Simulation summary

Task: estimate the HSE06 result for mercurous molybdate (Hg2MoO4) (C2/c, #15).
Answer: cell volume per atom 18.0 Å³/atom